Formula; Symmetry; Theory; net magnetisation [μB per formula unit]
ruthenium disulfide (RuS₂); Pnnm; r2SCAN meta-GGA; 0.00